First-principles data

r2SCAN+U shifted to the HSE06 gap gives DyCrO4 (space group I4122) (remark: 4f levels left out) a calculated excess of the optical onset over the energy gap of 0.34 eV, a direct absorption onset at α = 10 μm⁻¹ of 2.36 eV, an α_direct at λ = 589 nm of 0.00 per μm and a η_max of an ideal 0.5 μm thick solar cell (direct transitions only) of 9.2 %. HSE06+SOC gives valence-band holes in lanthanum lutetium oxide (space group R3̄, rhombohedral) a thermoelectric power (TEP) at 300 K with doping of 1e+18 per cubic centimetre of 700 μV/K, a thermoelectric power (TEP) at 300 K with doping of 1e+19 per cubic centimetre of 502 μV/K, a thermoelectric power (TEP) at 300 K with doping of 1e+20 per cubic centimetre of 306 μV/K and a thermoelectric power (TEP) at 300 K with doping of 1e+21 per cubic centimetre of 130 μV/K. hybrid DFT (HSE06) gives ZnP (space group Pbca, orthorhombic) a calculated Eg (direct) of 1.81 eV and a calculated band gap including spin-orbit coupling of 1.41 eV. DFT (r2SCAN) gives melt-quenched amorphous 67.4SnO₂·29GeO₂·3.6In₂O₃ (remark: a learned potential made the glass) an ε(0) of 15.006. PET-OMat-S (machine-learned potential) predicts that Cs₃SbBr₆ (space group Fm3̄m, cubic) has a V/N of 48.4 Å3/atom. hybrid DFT (HSE06) gives CsK₂Sn₂Br₇ (space group Imm2, orthorhombic) a calculated band gap Eg of 2.29 eV. r2SCAN with HSE06 band edges predicts that interstitial H (Hᵢ) in TiSn₃O₈ (space group Immm, orthorhombic) (at the chemical potential limit most favorable to the defect) (remark: further charges may be stable) has an E_form at the VBM (q = +1) of -1.99 eV and an E_form at the VBM (q = 0) of 1.11 eV. SevenNet-0 (machine-learned potential) predicts that NaScRuH6 (space group F-43m) (remark: without LO-TO splitting) has a highest Γ-point phonon frequency of 2144 1/cm. r2SCAN+rVV10 predicts that KPbGaTe3 (space group Cmcm) has a normalized first moment of the occupied Ga 4s projected density of states about the VBM of -6.97 eV, a Ga 4p electron count per atom (filled states) of 1.9, a Te 5s electron count per atom (filled states) of 1.7, a normalized first moment of the occupied Te 5s projected density of states about the VBM of -10.83 eV, a Te 5p electron count per atom (filled states) of 4.5 and a normalized first moment of the occupied Te 5p projected density of states about the VBM of -2.19 eV. r2SCAN+rVV10 predicts that C4H8BNaO4 (space group C2/c) has a ⟨V_Bader⟩(Na) of 8.8 Å3, a ⟨V_Bader⟩(H) of 6.8 Å3, a ⟨V_Bader⟩(B) of 1.2 Å3, a ⟨V_Bader⟩(C) of 7.5 Å3 and a ⟨V_Bader⟩(O) of 14.3 Å3. DFT (r2SCAN) gives Ca₂Pt₇GaP₃ (space group I4̄m2, tetragonal) a hyperbolic window width of 0.00 eV and a ⟨ε2^inter⟩ (800–2500 nm) of 31. DFT (r2SCAN) gives Ta2GeB (space group P63/mmc) a L* of 73, a CIE 1976 a* coordinate of 4, a CIE 1976 b* coordinate of -4 and a C* of 6. r2SCAN+rVV10 predicts that C₄H₈AsOPS₂ (space group P1̄, triclinic) has a distance to the convex hull of 98 meV atom⁻¹, a cohesive energy per atom of 4.11 eV per atom and a density of 2.11 g cm⁻³. Boltzmann equation in the hybrid HSE06 gives MgFeCrO₄ (space group Imma, orthorhombic) a wave-like tunneling fraction of κL at 300 K from the Boltzmann transport equation with HSE06 of 1.44 % and a phonon ⟨Γ/ω⟩ at 300 K (HSE06, BTE) of 1.01 %. r2SCAN+SOC gives MgVRhIr (space group P4mm, tetragonal) a local orbital moment on V for spin quantisation along the c axis of 0.041 Bohr magnetons, a local orbital moment on Rh for spin quantisation along the c axis of -0.004 Bohr magnetons, a local orbital moment on V for spin quantisation along the a axis of 0.014 Bohr magnetons and a local orbital moment on Rh for spin quantisation along the a axis of -0.001 Bohr magnetons. DFT (r2SCAN) gives Ta₂Se₂S (space group P2₁/m, monoclinic) a second-order elastic constant C11 of 134 GPa, a second-order elastic constant C12 of 42.8 GPa, a second-order elastic constant C13 of 57.8 GPa, a second-order elastic constant C22 of 176 GPa, a second-order elastic constant C23 of 58.0 GPa and a second-order elastic constant C33 of 157 GPa. DFT (r2SCAN) predicts that Fe₂Co₃Si (space group P3̄m1, trigonal) has a magnetic moment per atom of 1.81 μB per atom. r2SCAN shifted to the HSE06 gap predicts that LiCu3ZrS4 (space group P-43m) has a direct absorption onset at α = 10 μm⁻¹ of 3.75 eV, an α_direct at λ = 589 nm of 0.00 per μm and a η_max of an ideal 0.5 μm thick solar cell (direct transitions only) of 2.4 %. DFT (r2SCAN) predicts that Y3AlVS7 (space group P63) (at 600 K) has an a-axis κph within one 100 nm crystallite of 0.85 W/(m K), an intragrain lattice thermal conductivity along b for a grain size of 100 nm of 0.85 W/(m K) and a κL along c in a single 100 nm grain of 1.4 W/(m K). DFT (r2SCAN) gives NiCr₃S₆ (space group R3̄, rhombohedral) (calculated at 600 K) a phonon frequency below which 50% of the heat is carried for a grain size of 100 nm of 74 1/cm and a phonon frequency below which 90% of the heat is carried for a grain size of 100 nm of 150 1/cm. MACE-MPA-0 (machine-learned potential) predicts that MgCu₂SiTe₃S (space group Pc, monoclinic) has a formation energy of -0.38 eV per atom. DFT (r2SCAN) gives CuInHfSe4 (space group Imma) a hole effective mass along a of 0.29 m0, a hole effective mass along the c axis of 0.80 m0 and a b-axis hole mass mh,b of 1.4 m0. TASK predicts that RbAlP (space group C2/m) (-1.6% uniaxial strain along [010]) has a calculated band gap Eg of 1.58 eV. hybrid DFT (HSE06) gives the Si–Zn complex (Si_In–Zn_Ga) in CuAu-I ordered In₀.₅Ga₀.₅As (space group P4̄m2, tetragonal) (modeled as an ordered alloy) a total magnetic moment in charge state 0 of 0 Bohr magnetons.